Calculated properties

## Ba<sub>2</sub>GeS<sub>4</sub> in No. 62
HSE06 results
calculated least direct gap: 3.36 eV

## NaCa<sub>2</sub>Nb<sub>4</sub>S<sub>14</sub> in No. 2, nonmagnetic calculation
r2SCAN results
formation energy: -1.18 eV per atom

## TiPd2 in I4/mmm, V substituting for Pd, 1 in 18
MACE-MPA-0 (machine-learned potential) results
substitution energy: 1.37 eV

## Gd<sub>5</sub>Si<sub>3</sub>C in No. 193
r2SCAN results
log moment slope with log volume: -0.05
hydrostatic bulk modulus: 75.0 GPa